Simulation summary

| Formula | Space group | Case | measured | Functional | Electronic heat capacity coefficient γ [mJ/(mol K²)] |
|---|---|---|---|---|---|
| Mn₁₀FeCo | Cmmm | periodic 1/1 multilayer | - | PBEsol+DMFT | 92.88 |
| HfVNi2Ge2 | Pmm2 | 1 + 1 superlattice | - | PBEsol+DMFT | 16.482 |
| WC-type vanadium carbide (VC) | - | - | VC (Fm-3m): Sommerfeld coefficient = 3.14 mJ/(mol K²) (nearly stoichiometric composition) | PBEsol+DMFT | 7.372 |
| RuPt3 | Pmmm | - | - | PBEsol+DMFT | 14.880 |
| Sc4Co | I4/m | - | - | PBEsol+DMFT | 16.615 |
| 1T-palladium diselenide (PdSe2) | P-3m1 | external pressure of 5 GPa | - | PBEsol+DMFT | 3.138 |
| CoCu₂ | C2/m | in the IrCu₂ lattice | - | PBEsol+DMFT | 80.79 |
| VTi₅C₆ | C2/m | -0.75% isotropic strain within the (100) plane | - | PBEsol+DMFT | 7.55 |
| MoCoGaC | P-3m1 | - | - | PBEsol+DMFT | 4.452 |
| NbAu | P2₁/m | - | - | PBEsol+DMFT | 4.914 |
| palladium trifluoride (PdF3) | R-3c | - | - | PBEsol+DMFT | 13.320 |
| Sc₂NiAs | Amm2 | (010)-oriented surface, 3.7 Å thick film | - | PBEsol+DMFT | 14.196 |
| TaNbW₂ | Fm-3m | - | - | PBEsol+DMFT | 6.500 |
| RhCo₃Ni₂Ga₆ | I4/mmm | -1.5% isotropic strain within the (110) plane | - | PBEsol+DMFT | 34.33 |
| CaCo₃B₂ | P6/mmm | - | - | PBEsol+DMFT | 7.008 |
| Hf₂NbCN | R3m | - | - | PBEsol+DMFT | 3.120 |
| AuNiS₂ | R-3m | - | - | PBEsol+DMFT | 8.708 |
| TiGaSi | Cmcm | - | - | PBEsol+DMFT | 4.191 |
| LaCoBN | P4/nmm | - | - | PBEsol+DMFT | 2.256 |
| TaTi₂C | Cmmm | - | - | PBEsol+DMFT | 9.060 |
| Rh₂B | Pnnm | (001)-oriented surface, 4.7 Å thick film | - | PBEsol+DMFT | 20.850 |
| V2CrCo | P4/mmm | - | - | PBEsol+DMFT | 16.616 |
| Ti₂CdBr₄ | C2/m | - | - | PBEsol+DMFT | 6.412 |
| MnNiSeS | Pmm2 | uniaxially strained by +2% along [010] | - | PBEsol+DMFT | 13.504 |